We ran HSE06+D3(BJ) on monoclinic BiSbTe2S (#10) and found that its volume of the conventional unit cell (Z = 2) is 285.4 Å³ and its volume per atom is 28.54 Å³. When La2SnCl2 (R-3m) is calculated with r2SCAN+D3(BJ), the unit cell volume (hexagonal axes) is 490.7 Å³ and the number of formula units Z is 3. When rhombohedral SrCa3GeSi (#166) is calculated with HSE06, the unit-cell volume (hexagonal axes) is 1171 Å³, the number of atoms in the cell is 36 and the volume per atom is 32.52 Å³. We ran r2SCAN+rVV10 on orthorhombic Cs2CrVS4 (#70) and found that its volume of the unit cell is 1896 Å³ and its number of atoms in the cell is 64.